DFT results

r2SCAN+SOC predicts that mobile holes (h⁺) in C₄H₁₀CaN₂O₁₀ (C2/c) (remark: The holes are so heavy that they may hop rather than move in bands, which the calculation assumes) has a thermopower at 600 K for a doping level of 1e+18 cm⁻³ of 766 μV/K, a thermopower at 600 K for a doping level of 1e+19 cm⁻³ of 568 μV/K, a thermopower at 600 K for a doping level of 1e+20 cm⁻³ of 369 μV/K and a thermopower at 600 K for a doping level of 1e+21 cm⁻³ of 165 μV/K.
PET-OMat-S (machine-learned potential) predicts that ScPt2In (P63/mmc) has a frequency of the lowest Γ-point optical mode (negative values denote imaginary frequencies) of 40.38 cm-1.
r2SCAN+rVV10 gives RbLuSe₂ (rubidium lutetium selenide) (R-3m) an unsigned quadrupole coupling constant (QCC) of Lu of 206 MHz, a highest NQR transition frequency for Lu of 44.2 MHz, a principal EFG component Vzz at the Se site of -0.69 ×10²¹ V/m² and a selenium electric field gradient (EFG) asymmetry parameter of 0.00.
r2SCAN+rVV10 predicts that Cr2IrAu5 (I4/mmm) has a magnetic moment per atom of 1.0 μB per atom.
r2SCAN+rVV10 gives SrAg₂SiSe₃S (P1) a C44 of 17.4 GPa, a C55 of 13.4 GPa, a C66 of 20.8 GPa, a C14 of -0.5 GPa, a C15 of 0.8 GPa and a C16 of 8.4 GPa.
r2SCAN gives the Y-Mg-Zn compound YMg₉Zn₃ (C2/m) an electronic DOS at the Fermi energy of 0.30 per eV per atom.
r2SCAN+U predicts that Sr2FeTeO6 (P-1) has a shear elastic modulus of 41.9 GPa, a Young's modulus of 114 GPa, a Poisson's coefficient ν of 0.36, a density ρ of 5.89 g/cm^3, a bulk modulus (K) of 134 GPa and a universal elastic anisotropy (AU) of 1.7.
r2SCAN+U predicts that CoMn2O3 (Cmc21) has a density ρ of 4.68 g/cm^3.